DFT results

- amorphous Ge33Te49S18: r²SCAN+rVV10 (remark: a learned potential made the glass; this method failed its lab check; its conductivities tend to be low) κAF(100 K) 0.123 W m⁻¹ K⁻¹, κAF(150 K) 0.128 W m⁻¹ K⁻¹, κAF(200 K) 0.131 W m⁻¹ K⁻¹, κAF(250 K) 0.132 W m⁻¹ K⁻¹, κAF(400 K) 0.133 W m⁻¹ K⁻¹, κAF(500 K) 0.133 W m⁻¹ K⁻¹
- amorphous GeTeSe (atomic ratio Ge:Te:Se = 21:51:28): r²SCAN+rVV10 (remark: a learned potential made the glass; this method failed its lab check; its conductivities tend to be low) κAF(600 K) 0.125 W m⁻¹ K⁻¹
- amorphous Nb11Ti2.2Te18.3O68.5: r²SCAN+rVV10 (remark: a learned potential made the glass; this method failed its lab check; its conductivities tend to be low) κAF(100 K) 0.332 W m⁻¹ K⁻¹, κAF(150 K) 0.446 W m⁻¹ K⁻¹, κAF(200 K) 0.528 W m⁻¹ K⁻¹, κAF(250 K) 0.586 W m⁻¹ K⁻¹, κAF(400 K) 0.681 W m⁻¹ K⁻¹, κAF(500 K) 0.712 W m⁻¹ K⁻¹
- amorphous In13Ge10Se61Te16: r²SCAN+rVV10 (remark: a learned potential made the glass; this method failed its lab check; its conductivities tend to be low) κAF(600 K) 0.146 W m⁻¹ K⁻¹
- amorphous GaSbSe (atomic ratio Ga:Sb:Se = 28:12:60): r²SCAN+rVV10 (remark: a learned potential made the glass; this method failed its lab check; its conductivities tend to be low) κAF(100 K) 0.166 W m⁻¹ K⁻¹, κAF(150 K) 0.180 W m⁻¹ K⁻¹, κAF(200 K) 0.186 W m⁻¹ K⁻¹, κAF(250 K) 0.189 W m⁻¹ K⁻¹, κAF(400 K) 0.193 W m⁻¹ K⁻¹, κAF(500 K) 0.194 W m⁻¹ K⁻¹
- amorphous La78Ta14Zr8 oxide: r²SCAN+rVV10 (remark: a learned potential made the glass; this method failed its lab check; its conductivities tend to be low) κAF(100 K) 0.408 W m⁻¹ K⁻¹, κAF(150 K) 0.535 W m⁻¹ K⁻¹, κAF(200 K) 0.619 W m⁻¹ K⁻¹, κAF(250 K) 0.675 W m⁻¹ K⁻¹, κAF(400 K) 0.757 W m⁻¹ K⁻¹, κAF(500 K) 0.781 W m⁻¹ K⁻¹
- amorphous Si21.7Ge11.7O66.7: r²SCAN+rVV10 (remark: a learned potential made the glass; this method failed its lab check; its conductivities tend to be low) κAF(100 K) 0.421 W m⁻¹ K⁻¹, κAF(150 K) 0.552 W m⁻¹ K⁻¹, κAF(200 K) 0.635 W m⁻¹ K⁻¹, κAF(250 K) 0.692 W m⁻¹ K⁻¹, κAF(400 K) 0.794 W m⁻¹ K⁻¹, κAF(500 K) 0.831 W m⁻¹ K⁻¹
- amorphous Al19.3Ti9.6Zr4.8Bi3.3O62.9: r²SCAN+rVV10 (remark: a learned potential made the glass; this method failed its lab check; its conductivities tend to be low) κAF(600 K) 1.34 W m⁻¹ K⁻¹
- amorphous Ta64La36 oxide: r²SCAN+rVV10 (remark: a learned potential made the glass; this method failed its lab check; its conductivities tend to be low) κAF(100 K) 0.362 W m⁻¹ K⁻¹, κAF(150 K) 0.472 W m⁻¹ K⁻¹, κAF(200 K) 0.551 W m⁻¹ K⁻¹, κAF(250 K) 0.608 W m⁻¹ K⁻¹, κAF(400 K) 0.702 W m⁻¹ K⁻¹, κAF(500 K) 0.732 W m⁻¹ K⁻¹
- amorphous GeSbSe (atomic ratio Ge:Sb:Se = 38:23:39): r²SCAN+rVV10 (remark: a learned potential made the glass; this method failed its lab check; its conductivities tend to be low) κAF(100 K) 0.161 W m⁻¹ K⁻¹, κAF(150 K) 0.170 W m⁻¹ K⁻¹, κAF(200 K) 0.174 W m⁻¹ K⁻¹, κAF(250 K) 0.176 W m⁻¹ K⁻¹, κAF(400 K) 0.178 W m⁻¹ K⁻¹, κAF(500 K) 0.178 W m⁻¹ K⁻¹
- amorphous B19.6Al11.2Si7.7O61.5: r²SCAN+rVV10 (remark: a learned potential made the glass; this method failed its lab check; its conductivities tend to be low) κAF(100 K) 0.384 W m⁻¹ K⁻¹, κAF(150 K) 0.529 W m⁻¹ K⁻¹, κAF(200 K) 0.635 W m⁻¹ K⁻¹, κAF(250 K) 0.714 W m⁻¹ K⁻¹, κAF(400 K) 0.862 W m⁻¹ K⁻¹, κAF(500 K) 0.920 W m⁻¹ K⁻¹
- amorphous In28.6Sn9.5O61.9: r²SCAN+rVV10 (remark: a learned potential made the glass; this method failed its lab check; its conductivities tend to be low) κAF(100 K) 0.443 W m⁻¹ K⁻¹, κAF(150 K) 0.579 W m⁻¹ K⁻¹, κAF(200 K) 0.673 W m⁻¹ K⁻¹, κAF(250 K) 0.738 W m⁻¹ K⁻¹, κAF(400 K) 0.836 W m⁻¹ K⁻¹, κAF(500 K) 0.865 W m⁻¹ K⁻¹